* tetragonal NiCoBi2O6 (space group P4mm): DFT-LDA magnetic moment 0.00 μB/formula unit
* Ca2Zr3O8 (space group Pm): r2SCAN meta-GGA magnetic moment 0.00 μB/formula unit
* cubic Ca2LiGe (space group Fm-3m): r2SCAN meta-GGA magnetic moment 0.00 μB/formula unit
* hexagonal NiSi9 (space group P6_3/mmc): r2SCAN meta-GGA magnetic moment 0.00 μB/formula unit